K2MnCl5 (I4mm, tetragonal) by r²SCAN+U+rVV10 => ab-plane hole mass 3.1 m_e, hole eff. mass (c direction) 1.6 m_e
TaVTi2Se8 (P-1, triclinic) by optB88-vdW => magnetization M 0.14 μB/atom
AgTaTeO6 (P-31c, trigonal), at 600 K by r2SCAN => lattice thermal conductivity (κl) along [100] 1.6 W/m·K, κ_lat (b axis) 1.6 W/m·K, κL along c 0.54 W/m·K
Co3Pt (C2/m, monoclinic) by r2SCAN => DOS at EF with SOC 0.74 per eV per atom, binding energy per atom relative to free atoms (SOC included) 4.79 eV atom⁻¹
Rh2AgB (P-3m1) by r2SCAN => lightness (L*) 78, a* 2, CIE b* 9, C* value in CIELAB color space 9
B1 lead monotelluride, +3.6% shear strain between [110] and [001] by r2SCAN => strain energy per atom 2.172 meV per atom, shear stress 0.554 GPa
FeBAs2O6 (C2/c, monoclinic) by r²SCAN+U+rVV10 => AFM–PM transition temperature TN 4.7 K, T_MFA 39 K, Weiss temperature -42 K, spin wave (SW) bandwidth WSW 3.8 meV, largest spin-wave velocity 1.4 km s⁻¹
La3Pt3Sb4 (I-43d, cubic) by r²SCAN+rVV10 => dNN(Pt–Sb) 2.79 Å, dNN(La–Pt) 3.06 Å